First-principles data

At the r2SCAN+rVV10 level, BiLiOCl2 (P4/nmm) shows a unit cell volume of 183.5 Å³ and a number of formula units Z of 2.
At the optB88-vdW level, CoTa2Si2 (P4/mbm) shows a unit cell volume of 143.4 Å³, a number of atoms in the cell of 10 and a volume per atom of 14.34 Å³.
At the optB88-vdW level, Sn3Ga5 (P4/mmm) shows a unit cell volume of 191.5 Å³ and a number of atoms in the cell of 8.
According to GGA-PBEsol, CuInW2O8 (C2/c) has a unit cell volume of 550.3 Å³ and a number of formula units Z of 4.
At the rMS-RPBEl level, Ti7AlN2 (Fm-3m) shows a unit cell volume of 574.8 Å³, a number of formula units Z of 4 and a volume per atom of 14.37 Å³.
According to r2SCAN+rVV10, Mn3TlO6 (C2/m) has a unit cell volume of 282.8 Å³, a number of atoms in the cell of 20 and a volume per atom of 14.14 Å³.
According to r2SCAN+SOC, Pb4ICl7 (Pm) has a unit cell volume of 342.1 Å³ and a number of atoms in the cell of 12.
At the r²SCAN level, TaSc4N5 (R-3m) shows a unit cell volume (hexagonal axes) of 333.9 Å³ and a number of atoms in the cell of 30.